Simulation summary

Crystal	Symmetry	measured	Method	Result
AlRhO$_3$	R$\bar{3}$	-	r2SCAN, of the electrons alone	refr. index 2.418; birefringence 0.064
BaNdO(BO3)	P-6m2	-	r2SCAN, of the electrons alone, at long wavelengths	refr. index 1.868; birefringence 0.035
Li4NCl	R-3m	-	r2SCAN, of the electrons alone, at long wavelengths	refr. index 1.918; birefringence 0.010
Tl2CdThSe4	P2/m	-	r2SCAN, of the electrons alone	refr. index 2.869; birefringence 0.190
scheelite-type CsTcO4	I41/a	-	r2SCAN, of the electrons alone, at long wavelengths	refr. index 1.614; birefringence 0.001
ZrSnF$_6$	Fm$\bar{3}$m	-	r2SCAN, of the electrons alone, at long wavelengths	refr. index 1.520; birefringence 0.000
Ca$_2$MgWO$_6$	R3	-	r2SCAN, of the electrons alone, at long wavelengths	refr. index 2.017; birefringence 0.016
Cu$_2$GaAlSe$_2$S$_2$	C2	-	r2SCAN, of the electrons alone	refr. index 2.707; birefringence 0.005
NbFeSb	F-43m	-	r2SCAN, of the electrons alone, at long wavelengths	refr. index 4.694; birefringence 0.000
Ga$_2$SiO$_5$	P2$_1$/m	-	r2SCAN, of the electrons alone, at long wavelengths	refr. index 1.727; birefringence 0.067
cubic perovskite TlCdF$_3$	-	-	r2SCAN, of the electrons alone, at long wavelengths	refr. index 1.743; birefringence 0.000
Th2(CN2)N2	Cmce	-	PBEsol, of the electrons alone, at long wavelengths	refr. index 2.598; birefringence 0.325
RbSr3SbO6	R-3c	-	r2SCAN, of the electrons alone, at long wavelengths	refr. index 1.863; birefringence 0.013
BaLa$_2$PdO$_5$	P4/mbm	-	r2SCAN, of the electrons alone, at long wavelengths	refr. index 2.289; birefringence 0.093
InO(OH)	Pmn2$_1$	-	r2SCAN, of the electrons alone, at long wavelengths	refr. index 1.962; birefringence 0.017
Tl$_2$ZrTeO$_6$	Fm$\bar{3}$m	-	r2SCAN, of the electrons alone, at long wavelengths	refr. index 2.380; birefringence 0.000
carobbiite (KF)	-	refractive index = 1.35 (cubic, at 589 nm)	r2SCAN, of the electrons alone, at long wavelengths	refr. index 1.391; birefringence 0.000
RbBF$_4$	I4$_1$/amd	RbBF4 (Pnma): refractive index = 1.333 (at 589 nm)	r2SCAN, of the electrons alone, at long wavelengths	refr. index 1.363; birefringence 0.003
ScInF6	Fm-3m	-	r2SCAN, of the electrons alone, at long wavelengths	refr. index 1.430; birefringence 0.000
Th$_2$N$_2$S	P$\bar{3}$m1	-	r2SCAN, of the electrons alone, at long wavelengths	refr. index 2.657; birefringence 0.010
NaVO$_3$	P2$_1$/m	NaVO3 (β, metamunirite, Pnma): refractive index = 1.78 (at 589 nm, least principal value)	r2SCAN, of the electrons alone, at long wavelengths	refr. index 1.769; birefringence 0.251
NaLiZnS$_2$	P3m1	-	r2SCAN, of the electrons alone	refr. index 2.084
GePoO$_4$	I4$_1$/a	-	r2SCAN, of the electrons alone, at long wavelengths	refr. index 2.371; birefringence 0.016
BaZrGe$_3$O$_9$	P$\bar{6}$c2	-	r2SCAN, of the electrons alone, at long wavelengths	refr. index 1.763; birefringence 0.028
NaAcO$_2$	R$\bar{3}$m	-	r2SCAN, of the electrons alone, at long wavelengths	refr. index 1.872; birefringence 0.201
KSrNbO$_4$	P4/nmm	-	r2SCAN, of the electrons alone, at long wavelengths	refr. index 2.002; birefringence 0.122
pyrite PtP$_2$	-	-	r2SCAN, of the electrons alone	refr. index 4.153; birefringence 0.000
Cs$_2$LiAlF$_6$	Fm$\bar{3}$m	-	r2SCAN, of the electrons alone, at long wavelengths	refr. index 1.502; birefringence 0.000